formula, symmetry, case, method, result
ordered Mg₀.₅Hg₀.₅S, Pmn2₁, -, mBEEF, volume per atom 24.3 A^3/atom
yavapaiite-type BaGe(PO₄)₂, -, "point defect Hᵢ, under the most favorable growth conditions for the defect", r²SCAN with HSE06 band edges, E_form (E_F at midgap) 1.26 eV